Calculated properties

According to AM05, tetragonal MgTe2Zn [P-4m2] has a conventional cell volume of 126.3 Å³ and a number of formula units Z of 1. According to PBE, L12 trinickel silicide has a conventional cell volume (Z = 1) of 43.07 Å³. According to r2SCAN, orthorhombic MoNb2O8 [Cmm2] has a conventional cell volume of 308.0 Å³ and a number of formula units Z of 2. According to PET-MAD-S 1.6 (machine-learned potential), MgZn4S5 [I-4m2] has a conventional cell volume of 403.2 Å³, a number of formula units Z of 2 and a volume per atom of 20.16 Å³. At the r2SCAN+rVV10 level, Hf2NSn MAX phase [P63/mmc] shows a conventional cell volume (Z = 2) of 131.6 Å³. According to r2SCAN, RbLiScIn3Te6 [R3m] has a conventional cell volume (hexagonal axes) of 1103 Å³ and a number of atoms in the cell of 36. According to r2SCAN+rVV10, ZnMoO4 [C2/c] has a conventional cell volume of 280.3 Å³, a number of formula units Z of 4 and a volume per atom of 11.68 Å³. According to SCAN+rVV10, NaCl-type cadmium(II) sulfide has a conventional cell volume of 160.3 Å³ and a number of atoms in the cell of 8. At the PET-OMAD-S (machine-learned potential) level, cubic Ag3NaSe4Ti [P-43m] shows a conventional cell volume of 233.5 Å³ and a number of formula units Z of 1. At the r2SCAN level, orthorhombic IrOsTa [Cmcm] shows a conventional cell volume of 182.8 Å³ and a number of formula units Z of 4. According to rev-vdW-DF2, GeSb2STe3 [R3m] has a conventional cell volume (hexagonal axes, 21 atoms) of 606.1 Å³ and a volume per atom of 28.86 Å³. At the PET-OMat-S+D3(BJ) (machine-learned potential) level, trigonal MgPbTe6Zn4 [P3m1] shows a conventional cell volume of 378.0 Å³, a number of formula units Z of 1 and a volume per atom of 31.50 Å³. According to r2SCAN+D3(BJ)-ATM, MgO [P42/mnm] has a conventional cell volume (Z = 4) of 97.88 Å³ and a volume per atom of 12.23 Å³. According to PBEsol, orthorhombic LaN6W2Y [Amm2] has a conventional cell volume of 283.0 Å³ and a number of formula units Z of 2. According to PET-MAD-S 1.6 (machine-learned potential), monoclinic Cd4S7SeSn2 [Pm] has a conventional cell volume of 380.2 Å³, a number of atoms in the cell of 14 and a volume per atom of 27.16 Å³. According to r2SCAN, triclinic La2Ni2O12PbRu2Sr [P1] has a conventional cell volume of 243.0 Å³ and a number of formula units Z of 1. At the MACE-MPA-0 (machine-learned potential) level, hexagonal BBaO3PSr2 [P63mc] shows a conventional cell volume (16 atoms) of 320.1 Å³ and a volume per atom of 20.01 Å³. According to r2SCAN+rVV10, orthorhombic Mg3S4Zn [Pmn21] has a conventional cell volume (16 atoms) of 347.5 Å³. According to r2SCAN, trigonal Pd2PtRb2 [P-3m1] has a conventional cell volume (5 atoms) of 187.8 Å³. According to PBEsol, Heusler Co2FeIn [Fm-3m] has a conventional cell volume (Z = 4) of 204.3 Å³. At the HSE06+D3 level, monoclinic S2Sb6Se6Te [Cm] shows a conventional cell volume (30 atoms) of 824.3 Å³ and a volume per atom of 27.48 Å³. According to HISS+SOC, tetragonal MgNa2SnTe4 [I-4] (remark: doubtful: it relaxed to a cell whose proportions differ from the given one's by over 8%) has a conventional cell volume (Z = 2) of 600.9 Å³. At the r2SCAN level, orthorhombic GeMn2Na2Te5 [Pnma] shows a conventional cell volume (40 atoms) of 1384 Å³ and a volume per atom of 34.61 Å³. At the HSE06 level, InGaB2As3Sb [Cm] shows a conventional cell volume (Z = 2) of 322.3 Å³.